Simulation summary

With the study of a defect (r2SCAN, against HSE06's band edges, with one trapped carrier's self-interaction removed), we obtain for Li on Mg's site in Mg2PN3 (space group Cmc21) a defect formation energy (DFE) with EF at the center of the band gap, under defect-favoring growth conditions of -0.10 eV.